Calculations on C18H12O6Si [P-1, #2] with r2SCAN+rVV10 yield an effective mass of holes at an angle of 19° to [1−1−1] of 4.2 mₑ, an effective mass of holes at an angle of 16° to [111] of 15 mₑ and an effective mass of holes at an angle of 14° to [01−1] of 35 mₑ.
With r2SCAN+rVV10 with HSE06 band edges, we obtain for S vacancy in Sb2Te2S [R-3m] (in the growth that favours it most) a formation energy ΔE_f with the Fermi level at the center of the bandgap of 0.92 eV.
Calculations on NiCrN2 [I-42d, #122] with r²SCAN yield a Re(ε) at 633 nm of 5.5 and an Im(ε) at 633 nm of 16.
Calculations on Ba3(BO3)(PO4) [P63mc] with r²SCAN yield an elastic tensor component C11 of 106 GPa, an elastic tensor component C12 of 65.9 GPa, an elastic tensor component C13 of 38.1 GPa, an elastic tensor component C33 of 129 GPa and an elastic tensor component C44 of 29.2 GPa.